{"formula": "rhombohedral C₃Ga₂Hf₅", "sg": "R3̄m", "xc": "r2SCAN", "volume of the conventional unit cell (hexagonal axes, Z = 3) [Å³]": 462.9, "volume per atom [Å³]": 15.43}